Simulation summary

crystal  symmetry  case  theory  remark  result  observed
rhombohedral KNaSnPbBr₆  R3  -  LAK  -  directionally averaged hole effective mass (harmonic mean) 0.541 m0  -
orthorhombic BaSrCdSb₂  Cmc2₁  -  PBEsol  -  directionally averaged hole effective mass (harmonic mean) 0.206 m0; GH 19.81 GPa; Hill Young's modulus EH 49.68 GPa; Poisson's ratio (Hill) 0.254; longitudinal wave speed cL in a polycrystal 3.260 km/s  -
hexagonal molybdenum diselenide (MoSe₂)  P6̄m2  at 1 GPa  rev-vdW-DF2  -  directionally averaged hole effective mass (harmonic mean) 1.315 m0; optical transition energy (median) 3.585 eV  MoSe2 (phase not stated): hole mass = 0.67 m_e (monolayer, spin-resolved, lighter of two spin-split valence bands)
monoclinic Ag₂ScAlO₄  P2/m  1 + 1 superlattice  PBEsol  -  directionally averaged hole effective mass (harmonic mean) 0.851 m0; GH 50.12 GPa; Hill Young's modulus EH 135.4 GPa; Poisson's ratio (Hill) 0.350; longitudinal wave speed cL in a polycrystal 6.035 km/s; polycrystalline transverse sound velocity 2.895 km/s  -
rhombohedral Ba₂MgN₆Si₆O₆  R3̄  -  mBJ  -  directionally averaged hole effective mass (harmonic mean) 3.631 m0  -
C4H14Cl2CoN2O6  P21/c  -  r²SCAN  doubtful  directionally averaged hole effective mass (harmonic mean) 6.130 m0  -
orthorhombic AgCd₂AlS₄  Ama2  -  mTASK  -  directionally averaged hole effective mass (harmonic mean) 0.846 m0  -
orthorhombic copper germanium sulfide (Cu₂GeS₃)  Cmc2₁  -  LDA  doubtful  directionally averaged hole effective mass (harmonic mean) 0.280 m0  -
rhombohedral Cs₂Rb₂KCuP₂  R3̄m  -  PBEsol  -  directionally averaged hole effective mass (harmonic mean) 1.296 m0  -
monoclinic zinc molybdate (ZnMoO₄)  C2/c  -  r²SCAN  -  directionally averaged hole effective mass (harmonic mean) 1.822 m0  -
rhombohedral Ag₂YInI₆  R3  -  r2SCAN+rVV10+SOC  -  directionally averaged hole effective mass (harmonic mean) 1.354 m0  -
trigonal Cd₅ZnS₃Se₃  P3m1  -2.25% biaxial strain in the (10-10) plane, other dimensions held  PBEsol  -  directionally averaged hole effective mass (harmonic mean) 0.248 m0; strain energy per atom 12.04 meV per atom; average of the two in-plane principal stresses (tension taken as positive) -3.219 GPa  -
CdHg2ZnS4  P3m1  -  r²SCAN  -  directionally averaged hole effective mass (harmonic mean) 0.248 m0; GH 17.64 GPa; Hill Young's modulus EH 48.29 GPa; C11 81.72 GPa; C12 49.30 GPa  -
tetragonal Pb₄ZnS₃Se₂  I4mm  -  r²SCAN  -  directionally averaged hole effective mass (harmonic mean) 0.674 m0  -
rhombohedral silver aluminium telluride (AgAlTe₂)  R3̄m  -  r²SCAN  -  directionally averaged hole effective mass (harmonic mean) 0.399 m0  -
hexagonal MgZrTe₂  P6₃/mmc  at 0.5 GPa  TM  doubtful: the gap is so narrow that the bands may be inverted  directionally averaged hole effective mass (harmonic mean) 0.669 m0  -
tetragonal BaSr₂MgSb₂O  I4mm  -  PBEsol  doubtful  directionally averaged hole effective mass (harmonic mean) 0.328 m0  -
hexagonal KCdP  P6̄m2  -  HLE16  doubtful  directionally averaged hole effective mass (harmonic mean) 0.271 m0  -
tetragonal Cs₂KMoBrCl₅  I4mm  -  PBEsol  -  directionally averaged hole effective mass (harmonic mean) 2.887 m0; largest local magnetic moment (spin contribution) 1.905 Bohr magnetons; alloy formation enthalpy from the Fm3̄m parent compounds Cs₂KMoBr₆ and Cs₂KMoCl₆ 1.426 meV per atom  -
trigonal LaLuSc₂Se₆  P3m1  -4.5% uniaxial strain along [1-100]  r²SCAN  -  directionally averaged hole effective mass (harmonic mean) 0.369 m0  -
cubic BYNO (Ba₂YNbO₆)  Fm3̄m  -  PBEsol  doubtful  directionally averaged hole effective mass (harmonic mean) 1.394 m0  -
rhombohedral CdAl₄As₄Se  R3m  -  SCAN  -  directionally averaged hole effective mass (harmonic mean) 0.290 m0  -
tetragonal CsCuI₂  P4/nmm  -  r2SCAN+D4  -  directionally averaged hole effective mass (harmonic mean) 0.718 m0  -
rhombohedral InScO₃  R32  -  mBJ  -  directionally averaged hole effective mass (harmonic mean) 1.711 m0  -
In2Ga2Se2STe  Cm  -  rVV10  doubtful: the gap is so narrow that the bands may be inverted  directionally averaged hole effective mass (harmonic mean) 0.215 m0  -
Sr3NF3  Pm-3m  -  WC  -  directionally averaged hole effective mass (harmonic mean) 0.545 m0  -
triclinic Cu₂ZnCdGa₂S₆  P1  +2.4% biaxial strain in the (001) plane  BEEF-vdW  -  directionally averaged hole effective mass (harmonic mean) 0.421 m0  -
tetragonal BeMnS₂  I4̄2d  at 4.5 GPa  mBEEF  -  directionally averaged hole effective mass (harmonic mean) 1.818 m0; largest local magnetic moment (spin contribution) 4.280 Bohr magnetons; optical transition energy (median) 7.059 eV  -
trigonal InGaSSe  P3m1  isolated sheet, 1 layer  LDA  -  directionally averaged hole effective mass (harmonic mean) 0.274 m0  -
cubic Pb₆HfO₈  Fm3̄m  -  r2SCAN+rVV10  doubtful  directionally averaged hole effective mass (harmonic mean) 0.378 m0  -
rhombohedral Ir₄Sb₄TeS₃  R3  -  LDA  -  directionally averaged hole effective mass (harmonic mean) 0.410 m0  -
Mg2Ge3S3Se2  R-3m  -  SOGGA  -  directionally averaged hole effective mass (harmonic mean) 0.427 m0  -